First-principles data

compound & space group & theory & remark & result \\
\hline
Cs$_{2}$RbNiF$_{6}$ & #12 & DFT-r2SCAN & another spin order may be lower & total magnetic moment 1.0 μB/formula unit \\
rutile FeO$_{2}$ & - & revTPSS & - & magnetic moment per formula unit 0.00 μB \\
Mn$_{2}$CoB$_{2}$ & #65 & DFT-r2SCAN & - & magnetic moment 6.92 μB per formula unit \\
Ti$_{2}$MnCo$_{2}$Ga & #166 & DFT-r2SCAN & the magnetic order is undecided & magnetic moment 2.34 μB/formula unit \\
Re$_{2}$RuB & #12 & DFT-r2SCAN & - & magnetic moment 0.00 μB per formula unit \\
VPtSe3Te & Pm, #6 & r2SCAN+D3(BJ)+SOC & another spin order may be lower & magnetic moment per formula unit 1.01 μB \\
Cr4Mn3AgO12 & Im-3 & DFT-r2SCAN & another spin order may be lower & magnetic moment 22.0 μB/formula unit \\
Ni$_{5}$Al & #59 & DFT-PBEsol & another spin order may be lower & magnetic moment 1.13 μB/formula unit \\
LiEuF$_{3}$ & #221 & DFT-r2SCAN & - & magnetic moment per formula unit 7.0 μB \\
CaYScHfO6 & Pc & DFT-HSE06 & - & magnetic moment per formula unit 0.00 μB \\
CuGa2AsS2 & I-4m2 & DFT-r2SCAN & - & total spin moment 0.00 μB/formula unit \\
Rh$_{2}$Cu$_{3}$ & #166 & r2SCAN+rVV10 & - & net magnetic moment 0.00 μB per formula unit \\
W3TeO12 & P1 & DFT-r2SCAN & - & net magnetic moment 0.00 μB per formula unit \\
Mn$_{2}$CoSi & #139 & MGGAC & doubtful & magnetic moment per formula unit 3.0 μB \\
Rb2PbF6 & P-3m1 & DFT-r2SCAN & - & total spin moment 0.00 μB/formula unit \\
CaNbB$_{4}$ & #191 & DFT-PBEsol & - & magnetic moment per formula unit 0.00 μB \\